Q: What does r2SCAN+rVV10 with HSE06 band edges give for a vertical MoSTe/MoTeSe heterostructure of monolayers?
A: The electron barrier from the lower sheet into the upper is 0.826 eV.

Q: What does r2SCAN+rVV10 with HSE06 band edges give for SnS2 on MgPSe3?
A: The electron barrier from the lower sheet into the upper is -1.36 eV.

Task: estimate the r2SCAN+rVV10 with HSE06 band edges result for a vertical PtSeTe/PtSe2 heterostructure of monolayers.
Answer: electron barrier from the lower sheet into the upper 0.244 eV

Task: estimate the r2SCAN+rVV10 with HSE06 band edges result for a vertical HfSe3/Bi2Te3 heterostructure of monolayers.
Answer: electron barrier from the lower sheet into the upper 0.338 eV

Task: estimate the r2SCAN+rVV10 with HSE06 band edges result for a vertical PbI2/SnSe2 heterostructure of monolayers.
Answer: electron barrier from the lower sheet into the upper 0.767 eV

Task: estimate the r2SCAN+rVV10 with HSE06 band edges result for a vertical MgPSe3/In2Se3-oct heterostructure of monolayers.
Answer: electron barrier from the lower sheet into the upper 1.80 eV

Task: estimate the r2SCAN+rVV10 with HSE06 band edges result for a vertical HfNI/SnS heterostructure of monolayers.
Answer: electron barrier from the lower sheet into the upper -0.962 eV

Q: What does r2SCAN+rVV10 with HSE06 band edges give for a vertical YOI/CdPSe3 heterostructure of monolayers?
A: The electron barrier from the lower sheet into the upper is 1.44 eV.

Task: estimate the r2SCAN+rVV10 with HSE06 band edges result for a vertical MgBr2/PdSe2 heterostructure of monolayers.
Answer: electron barrier from the lower sheet into the upper 1.54 eV

Q: What does r2SCAN+rVV10 with HSE06 band edges give for PtTeSe on InSe?
A: The electron barrier from the lower sheet into the upper is -0.399 eV.

Q: What does r2SCAN+rVV10 with HSE06 band edges give for a vertical Bi2Te2S/BiOBr heterostructure of monolayers?
A: The electron barrier from the lower sheet into the upper is -0.0489 eV.

Q: What does r2SCAN+rVV10 with HSE06 band edges give for a vertical ZnPS3/GaS heterostructure of monolayers?
A: The electron barrier from the lower sheet into the upper is 0.213 eV.

Q: What does r2SCAN+rVV10 with HSE06 band edges give for a vertical CdPSe3/WSe2 heterostructure of monolayers?
A: The electron barrier from the lower sheet into the upper is -0.326 eV.

Task: estimate the r2SCAN+rVV10 with HSE06 band edges result for a vertical PbFI/PdSe2 heterostructure of monolayers.
Answer: electron barrier from the lower sheet into the upper -0.508 eV

Q: What does r2SCAN+rVV10 with HSE06 band edges give for a vertical PtTe2/In2Se3-tet heterostructure of monolayers?
A: The electron barrier from the lower sheet into the upper is 0.0439 eV.

Task: estimate the r2SCAN+rVV10 with HSE06 band edges result for a vertical MoO3/ZrNCl heterostructure of monolayers (remark: unreliable, as it has next to no gap).
Answer: electron barrier from the lower sheet into the upper -2.06 eV

Task: estimate the r2SCAN+rVV10 with HSE06 band edges result for a vertical phosphorene/Mo0.5W0.5S2 heterostructure of monolayers.
Answer: electron barrier from the lower sheet into the upper 0.155 eV

Q: What does r2SCAN+rVV10 with HSE06 band edges give for a vertical SnS2/PtSe2 heterostructure of monolayers?
A: The electron barrier from the lower sheet into the upper is -0.816 eV.

Q: What does r2SCAN+rVV10 with HSE06 band edges give for a vertical MoSeTe/ZrS2 heterostructure of monolayers (remark: unreliable, as it has next to no gap)?
A: The electron barrier from the lower sheet into the upper is 1.22 eV.

Q: What does r2SCAN+rVV10 with HSE06 band edges give for PtSe2 on Sb2Te3?
A: The electron barrier from the lower sheet into the upper is 0.452 eV.

Task: estimate the r2SCAN+rVV10 with HSE06 band edges result for MoTe2 on PbBi2Te4 (remark: unreliable, as it has next to no gap).
Answer: electron barrier from the lower sheet into the upper 1.18 eV